First-principles data

Mg4SnS2Se3 (R-3m) by r2SCAN => volume of the unit cell (hexagonal axes, 30 atoms) 619.3 Å³, volume per atom 20.64 Å³
BaMnZnF6 (P312, #149) by MACE-MPA-0 (machine-learned potential) => cell volume V (9 atoms) 152.9 Å³
CuAl2SiTe6 (C2, #5) by r2SCAN+rVV10 => volume of the conventional unit cell 4869 Å³, number of formula units Z 16
Cr2FeIr9 (P-3m1, #164) by PBEsol => volume of the conventional unit cell (Z = 1) 161.3 Å³
Ga8BiAs7 (F-43m, #216) by HSE06 => cell volume 1534 Å³, number of formula units Z 4, volume per atom 23.97 Å³
Rb2TlRhF6 (Fm-3m, #225) by r2SCAN => cell volume (Z = 4) 752.3 Å³, volume per atom 18.81 Å³
In4AlSb5 (I-4, #82) by PW91 => unit cell volume 708.5 Å³, number of formula units Z 2
VCr (Pm-3m, #221) by r2SCAN => conventional cell volume (Z = 1) 25.50 Å³
In3Ga4O9(AsO4) (R-3, #148) by r2SCAN+rVV10 => volume of the conventional unit cell (hexagonal axes) 1431 Å³, number of atoms in the cell 126, volume per atom 11.36 Å³
TiPd4 (I4/m, #87) by r2SCAN+SOC => volume of the unit cell 149.1 Å³, number of formula units Z 2, volume per atom 14.91 Å³
NbW (Cmmm, #65) by r2SCAN => unit cell volume 67.07 Å³, number of atoms in the cell 4, volume per atom 16.77 Å³
cubic SrF2 (Fm-3m, #225) by PBEsol => conventional cell volume (Z = 4) 190.9 Å³
Ba3In4O9 (R-3, #148) by r2SCAN => unit cell volume (hexagonal axes) 740.6 Å³, number of formula units Z 3, volume per atom 15.43 Å³
MnSnO4 (P2/c, #13) by PBE+U => unit cell volume (Z = 2) 131.0 Å³
In2TeSe (Cm, #8) by HSE06+D3 => unit cell volume 251.6 Å³, number of formula units Z 2
Au8AgIn2 (C2/m, #12) by PET-OMAD-S (machine-learned potential) => volume of the unit cell 388.7 Å³, number of formula units Z 2